Calculated properties

Cu3Sn (P63/mmc), -1% biaxial strain in the (0001) plane by DFT (PBEsol) → lowest optical phonon at the zone centre (negative if imaginary) 88.95 cm⁻¹
HgTe (F-43m), +2.4% biaxial strain in the (001) plane by SOGGA → lowest optical phonon at the zone centre (negative if imaginary) 105.6 cm⁻¹